DFT results

Be₂(SO₄)F₂ in I-42d, tetragonal; PBE; volume of the unit cell (36 atoms) 456.8 Å³
TaNbIrAl3 in P63mc; PET-OMat-S (machine-learned potential); volume of the unit cell 187.6 Å³; number of formula units Z 2
ZrAuCu₄ in F-43m, cubic; PBEsol; volume of the unit cell 325.6 Å³; number of atoms in the cell 24
AuI in P6₃mc, hexagonal; PBEsol+U; volume of the unit cell (4 atoms) 129.2 Å³
SiHS in P2₁/c, monoclinic; r2SCAN; volume of the unit cell 227.8 Å³; number of formula units Z 4; volume per atom 18.98 Å³
Sc₂NiSn in P2₁/m, monoclinic; r2SCAN; volume of the unit cell 156.6 Å³; number of formula units Z 2; volume per atom 19.57 Å³
C₁₈H₆F₁₀ in P-1, triclinic; r2SCAN+rVV10; volume of the unit cell (34 atoms) 359.7 Å³
Nb2CoIrPb2 in P-4m2; MS2; volume of the unit cell (6 atoms) 115.2 Å³
AgCd2AlTe4 in Amm2; r2SCAN; volume of the unit cell 1057 Å³; number of atoms in the cell 32; volume per atom 33.03 Å³
Th₂Ni₂B₃C₂ in Cmcm, orthorhombic; r2SCAN; volume of the unit cell 449.6 Å³; number of formula units Z 4
ordered AlP₀.₂₅As₀.₇₅ in I-42m, tetragonal; WC; volume of the unit cell 356.7 Å³; number of atoms in the cell 16; volume per atom 22.29 Å³
K2NiF4-type K2CoF4 in I4/mmm; PET-OMat-S (machine-learned potential); volume of the unit cell (Z = 2) 225.5 Å³
La₂GdO₄ in P6₃/mmc, hexagonal; r2SCAN; volume of the unit cell (28 atoms) 497.6 Å³
Ca₃CdO₄ in C2/m, monoclinic; HSE06; volume of the unit cell (16 atoms) 217.0 Å³; volume per atom 13.56 Å³
CdZnSSe in P2/m; r2SCAN; volume of the unit cell 158.0 Å³; number of formula units Z 2
PbTa3C2Ge2 in Cmm2; r2SCAN; volume of the unit cell (Z = 2) 319.1 Å³; volume per atom 19.94 Å³
Mg₂CdPbF₈ in I4/mmm, tetragonal; PET-MAD-S 1.6 (machine-learned potential); volume of the unit cell (Z = 2) 299.4 Å³
BaCeO2F2 in R3m; PBE; volume of the unit cell (hexagonal axes, 18 atoms) 302.5 Å³
SrBiSbO₆ in P312, trigonal; PBE; volume of the unit cell 142.6 Å³; number of formula units Z 1
AgTeF₆ in Fm-3m, cubic; HSE06; volume of the unit cell 665.6 Å³; number of formula units Z 4
Y₆MoO₁₂ in R-3, rhombohedral; r2SCAN; volume of the unit cell (hexagonal axes, 57 atoms) 767.8 Å³; volume per atom 13.47 Å³
BaCa₃Se₄ in Imma, orthorhombic; HSE06; volume of the unit cell 931.2 Å³; number of formula units Z 4
LuScTi₄Co₆ in I4/mmm, tetragonal; MACE-MPA-0 (machine-learned potential); volume of the unit cell 341.4 Å³; number of formula units Z 2; volume per atom 14.22 Å³
TaPtIn in F-43m, cubic; PBEsol; volume of the unit cell 237.6 Å³; number of atoms in the cell 12
TiMoN₂ in Pmm2, orthorhombic; PBEsol; volume of the unit cell 38.80 Å³; number of atoms in the cell 4; volume per atom 9.700 Å³
Pb2TiSnO6 in Pmm2; PBE; volume of the unit cell 138.4 Å³; number of atoms in the cell 10
Si2GeP4 in P21/m; PBE; volume of the unit cell (Z = 2) 317.2 Å³
ZnGa₂Te₄ in I-42m, tetragonal; r2SCAN; volume of the unit cell (Z = 2) 428.3 Å³
Sc₄AsS₄ in R-3m, rhombohedral; r2SCAN+rVV10; volume of the unit cell (hexagonal axes) 550.5 Å³; number of atoms in the cell 27
Ag₂HgZrS₂Te₂ in C2, monoclinic; PET-MAD-S 1.6 (machine-learned potential); volume of the unit cell 462.8 Å³; number of formula units Z 2; volume per atom 28.93 Å³
CsAgZnSe₂ in I-4m2, tetragonal; HSE03+SOC; volume of the unit cell 277.8 Å³; number of atoms in the cell 10
Zn₄Sn₂SiGeO₁₂ in R3, rhombohedral; rigid-ion Morse (force field); volume of the unit cell (hexagonal axes) 602.2 Å³; number of formula units Z 3